r2SCAN meta-GGA gives Sr2B2O5 (space group P2_1/c) a pressure derivative of the highest mode frequency of 7.4 cm-1/GPa, a Grueneisen coefficient of the highest-lying vibrational mode of 0.39, a minimum of −∂ln ω_i/∂ln V over modes with ω_i ≥ 50 cm-1 of -0.4 and a bulk modulus (K) of 73 GPa.